Computed values

Compound	Space group	Method	Result
Pt2NiCuAl6	P3m1	MACE-MPA-0 (machine-learned potential)	cell volume V 152.4 Å³; number of atoms in the cell 10
In2Ga5P3As4	#160	hybrid DFT (HSE06)	cell volume V (hexagonal axes) 980.4 Å³; number of formula units Z 3